{"formula": "CoPdSi(001) surface", "sg": "P4/nmm, No. 129", "xc": "r²SCAN", "adsorption energy of H2O by r2SCAN [eV]": -0.52, "adsorption energy of NH3 by r2SCAN [eV]": -0.68, "adsorption energy of H2O less that of NH3 by r2SCAN [eV]": 0.161}